Calculated properties

thallium gadolinium copper sulfide (TlGd₂CuS₄) (Cmcm) by r2SCAN => CBM effective mass 0.84 m₀
BiLiSSe (R3m) by r2SCAN => CBM effective mass 0.27 m₀
CsLiCl2 (C2/c) by r2SCAN+rVV10 => CBM effective mass 0.44 m₀
lanthanum cobalt iron oxide (La₄Co₃FeO₁₂) (P1̄) by r2SCAN+U => CBM effective mass 3.70 m₀